Computed values

Calculations on In₂Cu₂NiPdZr₂ (#115) with DFT (PBEsol) yield a volume of the conventional unit cell (8 atoms) of 129.0 Å³ and a volume per atom of 16.12 Å³.

With HSE12s, we obtain for Zr₂Te (#164) a unit cell volume (3 atoms) of 73.06 Å³.

With MACE-MPA-0 (machine-learned potential), we obtain for InAlO3 (C2/m) a unit cell volume (20 atoms) of 224.9 Å³ and a volume per atom of 11.24 Å³.

With DFT (PBEsol), we obtain for Ru₄NiCo₃ (#229) a volume of the conventional unit cell of 192.0 Å³ and a number of formula units Z of 2.